PET-MAD-S 1.6+D3(BJ) (machine-learned potential) run on tetragonal ordered AuBr0.5I0.5 (P-421m, No. 113), +1% strain applied along the [110] axis finished: lowest optical phonon at the zone centre (negative if imaginary) = 21.16 cm⁻¹
SevenNet-l3i5 (machine-learned potential) run on cubic ruthenium gallium germanide RuGaGe (F-43m, No. 216) finished: lowest optical phonon at the zone centre (negative if imaginary) = 113.7 cm⁻¹
N12 run on In5AlAs6 (P3m1), -2.25% uniaxial strain along [1-100] finished: lowest optical phonon at the zone centre (negative if imaginary) = 28.58 cm⁻¹
HSE06 hybrid DFT run on tetragonal intermetallic LaAg2Al2 (I4/mmm, No. 139) finished: lowest optical phonon at the zone centre (negative if imaginary) = 59.98 cm⁻¹
r2SCAN meta-GGA run on Mg2SnPbS2Se2 (Cm), +2% uniaxial strain along [001] finished: lowest optical phonon at the zone centre (negative if imaginary) = 40.13 cm⁻¹, mean electronic relative permittivity = 8.886, long-wavelength refractive index (mean over directions) = 2.981
DFT (PBEsol) run on orthorhombic Nb3MoCN2 (Imm2, No. 44) finished: lowest optical phonon at the zone centre (negative if imaginary) = 119.4 cm⁻¹, electron-phonon coupling constant λ = 0.775, electrons' mean free path at 300 K = 3.547 nm
DFT (PBEsol) run on KInPo (P21/m) finished: lowest optical phonon at the zone centre (negative if imaginary) = 27.22 cm⁻¹
DFT (PBEsol) run on orthorhombic Mo6B3C (Amm2, No. 38), -0.5% biaxial strain parallel to (001) finished: lowest optical phonon at the zone centre (negative if imaginary) = 134.2 cm⁻¹
EAM (force field) run on orthorhombic intermetallic Co5Au (Cmmm, No. 65) finished: lowest optical phonon at the zone centre (negative if imaginary) = 120.7 cm⁻¹
HSE06 hybrid DFT run on cubic ordered Sc0.25In0.75N (P-43m, No. 215) finished: lowest optical phonon at the zone centre (negative if imaginary) = 123.7 cm⁻¹
DFT (PBEsol) run on rhombohedral Mn (R-3m, No. 166), under 10 GPa pressure finished: lowest optical phonon at the zone centre (negative if imaginary) = 139.1 cm⁻¹
r2SCAN meta-GGA run on monoclinic Cu2MgSnS2Se2 (C2, No. 5) finished: lowest optical phonon at the zone centre (negative if imaginary) = 63.52 cm⁻¹
PET-OMat-S (machine-learned potential) run on tetragonal intermetallic Ta2In (I4/mmm, No. 139) finished: lowest optical phonon at the zone centre (negative if imaginary) = 140.7 cm⁻¹
HSE06 hybrid DFT run on tetragonal intermetallic MgYZn2Al (I-4m2, No. 119), with the lattice vectors of MgYZn2In finished: lowest optical phonon at the zone centre (negative if imaginary) = 88.52 cm⁻¹
MACE-MPA-0 (machine-learned potential) run on orthorhombic intermetallic TaPd3 (Pmmn, No. 59), with the lattice vectors of TaNi3 finished: lowest optical phonon at the zone centre (negative if imaginary) = 146.7 cm⁻¹
PET-OMat-S (machine-learned potential) run on Sc3Zr3MnSb2 (P-62m) finished: lowest optical phonon at the zone centre (negative if imaginary) = 66.93 cm⁻¹
DFT (PBEsol) run on FeSi-type RuSi, +0.5% strain applied along the [110] axis finished: lowest optical phonon at the zone centre (negative if imaginary) = 163.1 cm⁻¹
rVV10 run on triclinic Sn3Se3S2Te (P1, No. 1) finished: lowest optical phonon at the zone centre (negative if imaginary) = 53.01 cm⁻¹
SG4 run on tetragonal intermetallic BaMg2Cu2 (I4/mmm, No. 139), +0.75% strain applied along the [001] axis finished: lowest optical phonon at the zone centre (negative if imaginary) = 97.73 cm⁻¹
MACE-MPA-0 (machine-learned potential) run on RhPd2Sn (P4/mmm) finished: lowest optical phonon at the zone centre (negative if imaginary) = 97.02 cm⁻¹
DFT (PBEsol) run on tetragonal Al7NP6 (I-4m2, No. 119) finished: lowest optical phonon at the zone centre (negative if imaginary) = 77.41 cm⁻¹, mean electronic relative permittivity = 8.503, long-wavelength refractive index (mean over directions) = 2.916
PET-OMAD-S (machine-learned potential) run on fluorite-type PtSn2 (Fm-3m), -1.2% biaxial strain in the (110) plane finished: lowest optical phonon at the zone centre (negative if imaginary) = 124.1 cm⁻¹
AM05 run on alpha-PbO2-type GeO2 finished: lowest optical phonon at the zone centre (negative if imaginary) = 178.4 cm⁻¹
DFT (PBEsol) run on two-layer pseudowollastonite (CaSiO3) (C2/c, No. 15), -1.2% strain applied along the [001] axis finished: lowest optical phonon at the zone centre (negative if imaginary) = 60.68 cm⁻¹, mean electronic relative permittivity = 2.909, long-wavelength refractive index (mean over directions) = 1.706; vs measured: unstrained CaSiO3 (pseudowollastonite, C2/c): refractive index = 1.611 (at 589 nm)